DFT results

With PET-OMat-S (machine-learned potential), we obtain for La2Al3Ru (space group R-3m, rhombohedral) a unit cell volume (hexagonal axes, 18 atoms) of 377.3 Å³.

With SOGGA, we obtain for CrFeB8 (space group P2/m) a unit cell volume of 71.03 Å³, a number of atoms in the cell of 10 and a volume per atom of 7.104 Å³.